With DFT-r2SCAN, we obtain for TiTaB4 (I-4m2, #119) a density of states at the Fermi level of 0.21 per eV per atom.
Calculations on LaYCu4Sn4 (P4mm) with DFT-r2SCAN yield a density of states at the Fermi level of 0.32 per eV per atom.
Calculations on Au (Fm-3m) with DFT-r2SCAN yield a density of states at the Fermi level of 0.27 per eV per atom.
With DFT-r2SCAN, we obtain for NbCrMn4 (F-43m, #216) a density of states at the Fermi level of 0.59 per eV per atom.